DFT results

When Pd8Pt2Ga [C2/m] is calculated with phonons alone in r²SCAN, at 300 K, the mean free path of conduction electrons at 300 K with the r2SCAN meta-GGA is 6.5 nm.